Computed values

Q: What does r2SCAN give for Fe2Ge3 in R-3c?
A: The net magnetic moment per formula unit is 0.00 μB.

Q: What does r2SCAN+rVV10 give for rhombohedral rubidium germanium triiodide?
A: The net magnetic moment per formula unit is 0.00 μB.

Q: What does r2SCAN give for PbCu2(TeO3)2Cl2 in P21?
A: The net magnetic moment per formula unit is 0.00 μB.

Q: What does r2SCAN+rVV10 give for Rb2MgGeBr6 in P21?
A: The net magnetic moment per formula unit is 0.00 μB.

Q: What does r2SCAN give for AcRuGe in I41md?
A: The net magnetic moment per formula unit is 0.00 μB.

Q: What does r2SCAN+rVV10 give for Tl2Cl3 (thallium sesquichloride) in R-3?
A: The net magnetic moment per formula unit is 0.00 μB.

Task: estimate the r2SCAN+rVV10 result for Li5Cu2Ge2 in P-3m1.
Answer: net magnetic moment per formula unit 0.00 μB

Task: estimate the r2SCANh result for Ba2AuI3 in P21/m.
Answer: net magnetic moment per formula unit 0.00 μB

Q: What does PBEsol give for MgSmZn in P-62m (remark: another spin order may be lower)?
A: The net magnetic moment per formula unit is 6.35 μB.

Q: What does r2SCAN give for EuHfSi2O7 in C2?
A: The net magnetic moment per formula unit is 7.00 μB.

Task: estimate the WC result for Dy2Pt5Si2 in P4/mmm (remark: another spin order may be lower).
Answer: net magnetic moment per formula unit 9.68 μB

Task: estimate the r2SCAN result for CoGe2I6 in C2/m (remark: another spin order may be lower).
Answer: net magnetic moment per formula unit 3.00 μB

Q: What does r2SCAN+D3(BJ) give for MoIr2CuAl4 in P4mm (remark: another spin order may be lower)?
A: The net magnetic moment per formula unit is 0.90 μB.

Q: What does PBE+U give for Co3ZnMn8O16 in P-4m2 (remark: another spin order may be lower)?
A: The net magnetic moment per formula unit is 3.00 μB.

Q: What does r2SCAN give for PrAg2Si2 in I4/mmm (remark: other calculations of this phase find no net moment)?
A: The net magnetic moment per formula unit is 2.3 μB.

Task: estimate the r2SCAN result for LuFe4P2 in P42/mnm.
Answer: net magnetic moment per formula unit 10.17 μB